Computed values

At the r2SCAN level, PdPt2Bi (space group Imma, #74) shows a convex hull distance ΔE_hull of 99 meV/atom, an E_coh of 4.51 eV per atom, a D(E_F) of 0.61 per eV per atom, a Sommerfeld parameter γ from the bare DOS at E_F of 5.76 mJ/(mol K²), a ρ of 16.36 g/cc and a formation energy per atom including spin-orbit coupling of 0.022 eV per atom. According to r2SCAN, Ca2MgAg5 (space group I4/mmm, #139) has a convex hull distance ΔE_hull of 79 meV/atom, an E_coh of 2.71 eV per atom, a D(E_F) of 0.34 per eV per atom, a Sommerfeld parameter γ from the bare DOS at E_F of 6.40 mJ/(mol K²) and a ρ of 6.31 g/cc. According to r2SCAN, TaNbRu (space group P3m1, #156) has a convex hull distance ΔE_hull of 0.0 meV/atom, an E_coh of 7.24 eV per atom, a D(E_F) of 0.36 per eV per atom, a Sommerfeld parameter γ from the bare DOS at E_F of 2.55 mJ/(mol K²), a ρ of 12.74 g/cc and a formation energy per atom including spin-orbit coupling of -0.353 eV per atom. According to r2SCAN, MgCuAu3 (space group C2/c) has a convex hull distance ΔE_hull of 41 meV/atom, an E_coh of 3.46 eV per atom, a D(E_F) of 0.27 per eV per atom, a Sommerfeld parameter γ from the bare DOS at E_F of 3.20 mJ/(mol K²), a ρ of 13.92 g/cc and a formation energy per atom including spin-orbit coupling of -0.293 eV per atom. At the r2SCAN level, Sc4Ta2In3N3 (space group C2/c, #15) shows a convex hull distance ΔE_hull of 72 meV/atom, an E_coh of 5.62 eV per atom, a D(E_F) of 0.25 per eV per atom, a Sommerfeld parameter γ from the bare DOS at E_F of 7.0 mJ/(mol K²), a ρ of 7.89 g/cc and a formation energy per atom including spin-orbit coupling of -1.152 eV per atom. At the r2SCAN level, ThCu2Si2 (space group I4/mmm, #139) shows a convex hull distance ΔE_hull of 0.0 meV/atom, an E_coh of 5.21 eV per atom, a D(E_F) of 0.27 per eV per atom, a Sommerfeld parameter γ from the bare DOS at E_F of 3.15 mJ/(mol K²), a ρ of 8.35 g/cc and a formation energy per atom including spin-orbit coupling of -0.596 eV per atom. At the r2SCAN level, Zr3Zn4Ga2 (space group C2/m, #12) shows a convex hull distance ΔE_hull of 0.0 meV/atom, an E_coh of 3.68 eV per atom, a D(E_F) of 0.38 per eV per atom, a Sommerfeld parameter γ from the bare DOS at E_F of 8.01 mJ/(mol K²) and a ρ of 7.30 g/cc. At the r2SCAN level, Mg3Mo2Al18 (space group Fd-3m, #227) shows a convex hull distance ΔE_hull of 0.0 meV/atom, an E_coh of 3.68 eV per atom, a D(E_F) of 0.28 per eV per atom, a Sommerfeld parameter γ from the bare DOS at E_F of 15.4 mJ/(mol K²) and a ρ of 3.23 g/cc. At the r2SCAN level, La3Ag4Ga2 (space group C2/m, #12) shows a convex hull distance ΔE_hull of 42 meV/atom, an E_coh of 3.65 eV per atom, a D(E_F) of 0.83 per eV per atom, a Sommerfeld parameter γ from the bare DOS at E_F of 17.64 mJ/(mol K²) and a ρ of 7.49 g/cc. According to r2SCAN, AcPtH2 (space group R-3m, #166) has a convex hull distance ΔE_hull of 0.0 meV/atom, an E_coh of 4.28 eV per atom, a D(E_F) of 0.33 per eV per atom, a Sommerfeld parameter γ from the bare DOS at E_F of 3.12 mJ/(mol K²), a ρ of 10.22 g/cc and a formation energy per atom including spin-orbit coupling of -0.798 eV per atom. According to r2SCAN, KBa2Os3O12 (space group R-3m, #166) has a convex hull distance ΔE_hull of 19 meV/atom, an E_coh of 5.25 eV per atom, a D(E_F) of 0.10 per eV per atom, a Sommerfeld parameter γ from the bare DOS at E_F of 4.3 mJ/(mol K²), a ρ of 7.01 g/cc and a formation energy per atom including spin-orbit coupling of -1.732 eV per atom. According to r2SCAN, La5RhSi2 (space group Pnma, #62) has a convex hull distance ΔE_hull of 0.0 meV/atom, an E_coh of 5.01 eV per atom, a D(E_F) of 0.63 per eV per atom, a Sommerfeld parameter γ from the bare DOS at E_F of 11.84 mJ/(mol K²) and a ρ of 6.14 g/cc. According to r2SCAN, VCr2Ni9 (space group P4/mmm, #123) has a convex hull distance ΔE_hull of 17 meV/atom, an E_coh of 4.52 eV per atom, a D(E_F) of 0.62 per eV per atom, a Sommerfeld parameter γ from the bare DOS at E_F of 17.6 mJ/(mol K²) and a ρ of 8.61 g/cc. According to r2SCAN, HfZrAs2 (space group P-3m1, #164) has a convex hull distance ΔE_hull of 0.0 meV/atom, an E_coh of 5.69 eV per atom, a D(E_F) of 0.31 per eV per atom, a Sommerfeld parameter γ from the bare DOS at E_F of 2.96 mJ/(mol K²), a ρ of 8.65 g/cc and a formation energy per atom including spin-orbit coupling of -1.243 eV per atom. According to r2SCAN, Zr7Pt3 (space group P63mc) has a convex hull distance ΔE_hull of 6 meV/atom, an E_coh of 6.43 eV per atom, a D(E_F) of 1.04 per eV per atom, a Sommerfeld parameter γ from the bare DOS at E_F of 24.6 mJ/(mol K²), a ρ of 9.39 g/cc and a formation energy per atom including spin-orbit coupling of -0.749 eV per atom. According to r2SCAN, Dy2Ni3B6 (space group Cmmm, #65) has a convex hull distance ΔE_hull of 4 meV/atom, a D(E_F) of 0.32 per eV per atom, a Sommerfeld parameter γ from the bare DOS at E_F of 8.2 mJ/(mol K²), a ρ of 8.20 g/cc and a net magnetic moment excluding 4f moments of 0.55 μB per formula unit.